A missing O atom (VO) in Ba1 N8 O1 Si6 (Imm2, orthorhombic) was studied in DD-RSH-CAM, where its (0/-) acceptor level above the valence band equals 5.49 eV, its (0/-) acceptor level below the conduction band equals 1.24 eV, its (-/2-) double acceptor level above the valence band equals 5.71 eV and its (-/2-) double acceptor level below the conduction band equals 1.02 eV.

Within r²SCAN+rVV10, Ge₄₉Se₂₂Te₂₂Sb₇ glass (remark: a learned potential made the glass) is found to have an isochoric specific heat capacity from harmonic phonons at 100 K of 0.204 kJ/(kg K), an isochoric specific heat capacity from harmonic phonons at 150 K of 0.238 kJ/(kg K), an isochoric specific heat capacity from harmonic phonons at 200 K of 0.254 kJ/(kg K), an isochoric specific heat capacity from harmonic phonons at 250 K of 0.262 kJ/(kg K), an isochoric specific heat capacity from harmonic phonons at 300 K of 0.267 kJ/(kg K) and an isochoric specific heat capacity from harmonic phonons at 400 K of 0.272 kJ/(kg K).

C13H15NO3 (P-1) was studied in HSE06 hybrid DFT, where its calculated direct band gap equals 4.19 eV and its calculated band-gap energy (incl. SOC) equals 4.19 eV.

Within r2SCAN meta-GGA, Au6 Ca5 Si4 (Cm, monoclinic) is found to have a partial DOS of Ca 3d states at EF per eV and Ca atom of 0.35, a partial DOS of Au 5d states at EF per eV and Au atom of 0.075 and a partial DOS of Si 3p states at EF per eV and Si atom of 0.38.

Within r²SCAN and r²SCAN+rVV10, anti-Ruddlesden-Popper Sr₄P₂O (I4/mmm, tetragonal) is found to have a max. polar LO freq. of 428 cm^-1.

Holes in ZnGeF6 (R-3) was studied in HSE06+SOC (remark: The holes are so heavy that they may hop rather than move in bands, which the calculation assumes), where its thermopower S with 1e+18 carriers/cm³ at 300 K equals 847 μV K⁻¹, its thermopower S with 1e+19 carriers/cm³ at 300 K equals 649 μV K⁻¹, its thermopower S with 1e+20 carriers/cm³ at 300 K equals 451 μV K⁻¹ and its thermopower S with 1e+21 carriers/cm³ at 300 K equals 257 μV K⁻¹.

Within r²SCAN+U, KCo(HCO₂)₃ (C2/c, monoclinic) is found to have an occupation n_3p per K atom of 6.0, a DOS-weighted average of E − E_VBM over occupied K 3p states of -11.63 eV, an occupation n_3d per Co atom of 7.2, a DOS-weighted average of E − E_VBM over occupied Co 3d states of -2.16 eV, an occupation n_1s per H atom of 0.8 and a DOS-weighted average of E − E_VBM over occupied H 1s states of -6.00 eV.

F on the O site (FO) (next to 2 Bi and 1 In) in Bi1 In1 O4 (P2/c, monoclinic) (substituted fraction x = 1/16) was studied in AM05, where its calculated max. energy gap near EF equals 1.443 eV and its calculated energy gap between occupied and unoccupied states equals 0.000 eV.

Bi2 Cr1 Mn1 O6 (P1, triclinic) was studied in r²SCAN+U, where its energy separation between the spin-up and spin-down valence band maxima equals 1.00 eV and its energy of the other spin channel's band edge above the conduction band minimum equals 1.51 eV.

C1 N2 Ta1 W2 (Cm, monoclinic) was studied in DFT-LDA, where its electronic DOS in a window of about ±0.2 eV centered on the Fermi energy equals 0.292 states/eV per atom.

Within r²SCAN+rVV10, Cl4 K1 Rb1 Sn1 (I4mm, tetragonal) is found to have a conduction-band density-of-states effective mass of 1.1 mₑ, a NC (300 K) of 2.7e+19 cm^-3, an energy difference between the first and second conduction bands of 0.00 eV, a hole mass of 0.23 mₑ, a density of states effective mass of holes of 0.84 mₑ and an effective DOS Nv (T = 300 K) of 1.9e+19 cm^-3.

Mg1 O6 Pt1 Te1 (P4₂nm, tetragonal) was studied in r2SCAN meta-GGA (remark: without LO-TO splitting), where its ω_max(Γ) equals 781 cm^-1.

Hf6Ru7Ga16 (Fm-3m) was studied in r2SCAN meta-GGA, where its ħω_p (intraband, unscreened) equals 2.46 eV, its energy of the lowest plasmon mode equals 18.18 eV, its −Re(ε)/Im(ε) at a wavelength of 633 nm equals 0.22, its solar absorptance at zero transmittance equals 41 %, its VLT (10 nm film) equals 29 % and its mean ε2 over 800–2500 nm (interband only, no Drude term) equals 56.

TiSiS (P4/nmm) was studied in r2SCAN meta-GGA, where its Vzz at the S nucleus equals -1.68 ×10²¹ V/m², its electric field gradient asymmetry η at the sulfur nucleus equals 0.00, its magnitude of the S quadrupole coupling constant equals 2.82 MHz and its max. NQR freq. (S) equals 1.41 MHz.

Within r²SCAN+rVV10, Mo₃B₂(110) on top of HfS₂(0001) (remark: this method failed a lab check: work of separation) is found to have a work of separation of 1.61 J m-2.

Within r²SCAN with HSE06 band edges, Cl on O's site in Li2Ti6O13 (C2/m) (site 4i at 0.16 0 0.9) (remark: further charges may be stable) is found to have an emission bandwidth at 300 K for hole capture by a center of charge 0 of 0.60 eV.

Within r²SCAN's bands fitted to HSE06's (with spin-orbit coupling), Sb10 Zn13 (C2, monoclinic) (temperature: 600, bands: hse06, carriers: holes, doping: 19) is found to have a band gap used in the calculation (HSE06 with spin-orbit coupling) of 0.56 eV.

Within DD-RSH-CAM, a F-on-O antisite defect (F_O) in F1 O12 Sr5 V3 (P6₃/m, hexagonal) (12i site at (0.09, 0.34, 0.57)) is found to have a (+/0) donor level above the valence band of 3.88 eV and a (+/0) donor level below the conduction band of 4.05 eV.

The (010) surface of IrPdSi2 (Pmc21) (12.1 Å film) was studied in optB88-vdW, where its electronic DOS in a window of about ±0.2 eV centered on the Fermi energy equals 0.225 states/eV per atom.

InAlO2 (R-3m) was studied in r2SCAN meta-GGA (remark: may be too low, without LO-TO splitting), where its maximum phonon wavenumber equals 798 cm^-1.

Sr2YCoO5 (Pnma) was studied in r²SCAN+U, where its density equals 5.45 g/cc and its energy above the convex hull of competing phases equals 139 meV atom⁻¹.

Ac2 Te6 Tl3 Y1 (C2/m, monoclinic) (+1% biaxial strain parallel to (010)) was studied in HSE06 hybrid DFT, where its calculated Eg^dir equals 2.171 eV, its elastic strain energy equals 1.301 meV atom⁻¹ and its average in-plane normal stress (+ tensile, − compressive) equals 0.528 GPa.

Nb1 Ni5 (Cmmm, orthorhombic) was studied in optB86b-vdW (remark: doubtful: the average over energy may be far from the value at the Fermi level itself, and can even change the other way), where its electronic DOS in a window of about ±0.2 eV centered on the Fermi energy equals 0.850 states/eV per atom.

Ca6HfO8 (Fm-3m) was studied in r2SCAN meta-GGA, where its shear elastic modulus equals 74.2 GPa, its E-modulus equals 181 GPa, its Poisson's coefficient ν equals 0.22, its density equals 4.20 g/cc, its incompressibility K equals 109 GPa and its universal anisotropy index A^U equals 0.00.